P2Pt2TlY [P-3m1, No. 164] by r²SCAN -> unit cell volume (6 atoms) 125.4 Å³, volume per atom 20.90 Å³